Ba2FeHfO6 (space group No. 225)
functional: r2SCAN+U
net magnetic moment: 0.00 μB/formula unit

ZnAlSbTe (space group No. 156)
functional: r2SCAN+rVV10
net magnetic moment: 0.00 μB/formula unit

Ca3TaF11 (space group No. 2)
functional: r2SCAN+rVV10
net magnetic moment: 0.00 μB/formula unit

In4B9Se9 (space group No. 2)
functional: r2SCAN meta-GGA
net magnetic moment: 0.00 μB/formula unit

MoNiP2 (space group No. 194)
functional: r2SCAN meta-GGA
net magnetic moment: 0.00 μB/formula unit

CsMgMnBi2 (space group No. 119)
functional: r2SCAN meta-GGA
net magnetic moment: 4.0 μB/formula unit

CoFeAm2O6 (space group No. 14)
functional: r2SCAN+U
net magnetic moment: 7.0 μB/formula unit

BaZn2N2 (space group No. 141)
functional: r2SCAN meta-GGA
net magnetic moment: 0.00 μB/formula unit

Co10SnB3 (space group Fm-3m)
functional: r2SCAN meta-GGA
net magnetic moment: 11.38 μB/formula unit

BiZn2VO6 (space group No. 62)
functional: r2SCAN meta-GGA
net magnetic moment: 0.00 μB/formula unit

YRhTe (space group F-43m)
functional: r2SCAN+rVV10
net magnetic moment: 0.00 μB/formula unit

ZrFe3Co3Ga6 (space group No. 2)
functional: r2SCAN meta-GGA
remark: the magnetic order is undecided
net magnetic moment: 0.00 μB/formula unit

YMn4Co3O12 (space group Im-3)
functional: r2SCAN meta-GGA
remark: another spin order may be lower
net magnetic moment: 18.62 μB/formula unit

Mn3Co2PtCu2 (space group No. 42)
functional: DFT (PBEsol)
remark: doubtful
net magnetic moment: 0.00 μB/formula unit

PdPtMn2 (space group No. 216)
functional: WC
remark: not the ground state
net magnetic moment: 8.09 μB/formula unit

TiFeCoSi (space group No. 166)
functional: r2SCAN meta-GGA
net magnetic moment: 0.00 μB/formula unit

LiYRh3Ir (space group No. 160)
functional: r2SCAN meta-GGA
remark: the magnetic order is undecided
net magnetic moment: 0.64 μB/formula unit

CuBe2GaTe4 (space group I-42m)
functional: r2SCANh
net magnetic moment: 0.00 μB/formula unit

sinoite (Si2ON2)
functional: r2SCAN meta-GGA
net magnetic moment: 0.00 μB/formula unit

CaNi3 (space group No. 166)
functional: r2SCAN+rVV10
net magnetic moment: 1.03 μB/formula unit

Li32Ta31SiO64 (space group No. 8)
functional: r2SCAN meta-GGA
remark: the magnetic order is undecided
net magnetic moment: 1.00 μB/formula unit

Mg2HfB6 (space group No. 65)
functional: r2SCAN meta-GGA
net magnetic moment: 0.00 μB/formula unit

Ti2RhIr (space group I4/mmm)
functional: DFT (PBE)
net magnetic moment: 0.00 μB/formula unit

Zr8Ti15GeO47 (space group No. 1)
functional: r2SCAN meta-GGA
net magnetic moment: 0.00 μB/formula unit